First-principles data

| compound | symmetry | system | functional | remark | result |
|---|---|---|---|---|---|
| K2LaBiO4 | P2/m | - | r2SCAN+SOC | - | hole-band spin splitting 0.00 meV; linear-in-k valence-band spin-splitting parameter 0.00 eV Å; spin splitting of the conduction band 0.00 meV; spin-splitting coefficient α for conduction electrons 0.00 eV Å |
| tetragonal In1 La1 Li2 O4 | I4̄2m | - | r²SCAN | - | EFG tensor eigenvalue V_zz for Li 0.37 ×10²¹ V/m²; η of the EFG at Li 0.00; Li NQCC (absolute value) 0.354 MHz; max. NQR freq. (Li) 0.177 MHz; EFG tensor eigenvalue V_zz for La 6.11 ×10²¹ V/m²; η of the EFG at La 0.00 |
| orthorhombic rubidium chromate (Rb₂CrO₄) | Pnma | - | r²SCAN | - | vibrational free energy at 50 K 59 meV/atom; vibrational free energy at 100 K 54 meV/atom; vibrational free energy at 200 K 35 meV/atom; vibrational free energy at 298 K 8 meV/atom; vibrational free energy at 600 K -113 meV/atom; vibrational free energy at 1000 K -328 meV/atom |
| ZB gallium arsenide | - | (Si(Ga) + V(As)) complex | r²SCAN | Si_Ga–v_As can rearrange into a lower defect; v_As can rearrange into a lower defect | pairing energy (Si(Ga)⁺¹ + V(As)⁺¹ -> (Si(Ga)–V(As))⁺², energy cost of separating the pair) -0.10 eV; pairing energy (Si(Ga)⁺¹ + V(As)⁻¹ -> (Si(Ga)–V(As))⁰, energy cost of separating the pair) 0.39 eV |
| cubic Cu1 Ni2 Se4 | Fd3̄m | - | r²SCAN | - | optical reflectivity R at 450 nm 48 %; optical reflectivity R at 550 nm 51 %; optical reflectivity R at 633 nm 52 %; optical reflectivity R at 650 nm 52 % |
| Hf3Rh4Cu | Pmmm | - | r²SCAN | - | K_0 199 GPa |
| triclinic Ag6 Au2 Pd3 | P1̄ | - | r²SCAN | - | DOS at E_F 0.26 per eV per atom |
| Th3P4-type zirconium(IV) nitride | - | Nᵢ | r2SCAN with HSE06 band edges | further charges may be stable | ZPL position for electron capture by a center of charge 0 0.91 eV; d_FC (electron capture, initial charge state 0) 0.47 eV; average phonon energy for electron capture in charge state 0 76 meV; lower limit of the Huang-Rhys parameter for electron capture at q = 0 6.2; classical nonradiative multiphonon (NMP) barrier for electron capture in charge state 0 0.10 eV |